Computed values

crystal  symmetry  method  remark  lattice thermal conductivity κL along c at room temperature [W/(m K)]  observed
CuInS2  R3m, #160  GGA-PBEsol  doubtful  2.877  CuInS2 (chalcopyrite, I-42d): thermal conductivity 0.037 W/(cm K)
HfO2  P42/nmc  GGA-PBEsol  -  3.910  HfO2 (phase not stated): thermal conductivity 1.73 W/(m K) (ceramic, density 9.0 g/cm3)